With r2SCAN+rVV10, we obtain for the (118) facet of Ba2Zn4Mn2As2Te5 (space group I-4m2, tetragonal) (remark: perhaps lowered by a distortion) a γ_surf of 0.8 J/m2.
Calculations on the (010) facet of silver cadmium aluminum telluride (AgCdAlTe3) (space group Cm, monoclinic) (outermost layer AgCdAlTe3, subsurface AgCdAlTe3) with r2SCAN+rVV10 yield a γ_surf of 0.4 J/m2.
With DFT (r2SCAN), we obtain for the (01-11) facet of Pr2O2Se (space group P-3m1, trigonal) (outermost layer O, subsurface Pr) a γ_surf of 0.7 J/m2.
With DFT (r2SCAN), we obtain for the (01-12) facet of molybdenum oxide (MoO3) (space group R-3, rhombohedral) (remark: perhaps lowered by a distortion) a γ_surf of 0.5 J/m2.